Computed values

Compound  Space group  System  Theory  Remark  Result
In2GaPSb2  I-4m2, No. 119  -  PET-OMAD-S (machine-learned potential)  -  lowest optical phonon frequency at Γ (imaginary shown as negative) 44.88 cm-1
MgZnSn  F-43m  -  PET-OMat-S (machine-learned potential)  -  lowest optical phonon frequency at Γ (imaginary shown as negative) 135.6 cm-1
Pd5Mn  Cmmm  -  SevenNet-l3i5 (machine-learned potential)  -  lowest optical phonon frequency at Γ (imaginary shown as negative) 118.9 cm-1
RbClF6  R-3m, No. 166  -  r²SCAN+D3(BJ)-ATM  -  lowest optical phonon frequency at Γ (imaginary shown as negative) -42.10 cm-1; mean high-frequency relative permittivity 2.421; directionally averaged long-wavelength refractive index 1.556; birefringence Δn (ne − no) 0.032
HfPt2Si2  I4/mmm, No. 139  lattice fixed to that of HfNi2Si2  MACE-MPA-0 (machine-learned potential)  -  lowest optical phonon frequency at Γ (imaginary shown as negative) 101.6 cm-1
ordered ZrTa0.5Nb0.5O4F  P2, No. 3  (001) in-plane biaxial strain of +1.5%  HSE06  -  lowest optical phonon frequency at Γ (imaginary shown as negative) 102.4 cm-1
MnPd2Pb  Fm-3m, No. 225  lattice fixed to that of MnPd2Sn  MACE-MPA-0 (machine-learned potential)  -  lowest optical phonon frequency at Γ (imaginary shown as negative) 119.6 cm-1
CdGa4Bi4Se  R3m, No. 160  -  PBEsol  -  lowest optical phonon frequency at Γ (imaginary shown as negative) 21.22 cm-1
TiV2CN2  Cm, No. 8  -  SevenNet-l3i5 (machine-learned potential)  -  lowest optical phonon frequency at Γ (imaginary shown as negative) 201.7 cm-1
TiTaSb  I4/mmm, No. 139  -  HSE06  -  lowest optical phonon frequency at Γ (imaginary shown as negative) 98.69 cm-1
SrPtSn2Si  I4mm  -  HSE12s  -  lowest optical phonon frequency at Γ (imaginary shown as negative) 87.15 cm-1
NbCo4Al  F-43m, No. 216  -0.75% strain applied along the [001] axis  MACE-MPA-0 (machine-learned potential)  -  lowest optical phonon frequency at Γ (imaginary shown as negative) 17.77 cm-1
Si  Ia-3  +1% biaxial strain in the (110) plane  r2SCAN  doubtful: differences from other cells or methods may come from unequal k-meshes, smearings or other settings  lowest optical phonon frequency at Γ (imaginary shown as negative) 175.2 cm-1
aluminium niobate  F-43m, No. 216  lattice fixed to that of GaNbO4  SOGGA11  -  lowest optical phonon frequency at Γ (imaginary shown as negative) 136.3 cm-1
WIr2In  P4/mmm, No. 123  -  HSE12s+SOC  -  lowest optical phonon frequency at Γ (imaginary shown as negative) 102.0 cm-1
PbCoCu2O4  P4/mmm  -  CHGNet 0.3.0 (machine-learned potential)  -  lowest optical phonon frequency at Γ (imaginary shown as negative) -336.7 cm-1
Cu2CdSiSeTe3  Cm, No. 8  -  HSE06  -  lowest optical phonon frequency at Γ (imaginary shown as negative) 45.60 cm-1
ordered GeS1.5Se0.5  Pm, No. 6  lattice fixed to that of Hf2S3Se  r²SCAN+rVV10  -  lowest optical phonon frequency at Γ (imaginary shown as negative) 86.56 cm-1
Sc2Cd  Cmcm  -  PET-OMat-S (machine-learned potential)  -  lowest optical phonon frequency at Γ (imaginary shown as negative) 42.34 cm-1
In2Al2AsP3  P3m1  -  PBEsol  -  lowest optical phonon frequency at Γ (imaginary shown as negative) 39.21 cm-1
Y2Au2In  Cmmm, No. 65  -  PET-MAD-S 1.6 (machine-learned potential)  -  lowest optical phonon frequency at Γ (imaginary shown as negative) 66.35 cm-1
Li3Ga  Fm-3m, No. 225  -  r2SCAN  -  lowest optical phonon frequency at Γ (imaginary shown as negative) 204.0 cm-1
In6As5Sb  P-4m2  -  PBEsol  -  lowest optical phonon frequency at Γ (imaginary shown as negative) 32.72 cm-1; mean κ_lat (T = 300 K) 11.66 W m-1 K-1; lattice thermal conductivity perpendicular to the c axis at 300 K 12.60 W m-1 K-1; direction-averaged lattice contribution to the thermal conductivity at 300 K with every element isotopically pure 11.68 W m-1 K-1
RbBaSbCl6  P312  -  LDA  doubtful: it relaxed to a cell whose proportions differ from the given one's by over 8%  lowest optical phonon frequency at Γ (imaginary shown as negative) -37.83 cm-1
ordered Ca0.5Sr0.5F  R-3m, No. 166  -  PBEsol  -  lowest optical phonon frequency at Γ (imaginary shown as negative) 88.20 cm-1
orthorhombic lanthanum tantalate  -  (100) in-plane biaxial strain of -3%  PBEsol  -  lowest optical phonon frequency at Γ (imaginary shown as negative) 16.22 cm-1
WMo2S2Se4  Cm, No. 8  -  GFN1-xTB (tight binding)  doubtful: it relaxed to a cell whose proportions differ from the given one's by over 8%  lowest optical phonon frequency at Γ (imaginary shown as negative) 81.08 cm-1
Ca2InCuP2  P-6m2, No. 187  -  vdW-DF2  doubtful: it relaxed to a cell whose proportions differ from the given one's by over 8%  lowest optical phonon frequency at Γ (imaginary shown as negative) -135.6 cm-1
digallium tritelluride  R-3m, No. 166  lattice fixed to that of In2Te3  LDA  -  lowest optical phonon frequency at Γ (imaginary shown as negative) -70.69 cm-1
CdBi2O6  C2/m, No. 12  -  MACE-MPA-0 (machine-learned potential)  -  lowest optical phonon frequency at Γ (imaginary shown as negative) 73.03 cm-1
Ta2Co2Ir3Rh  Fmmm  -  PBEsol  -  lowest optical phonon frequency at Γ (imaginary shown as negative) 68.37 cm-1
YIrH6  R-3m, No. 166  -  HSE06  -  lowest optical phonon frequency at Γ (imaginary shown as negative) 64.09 cm-1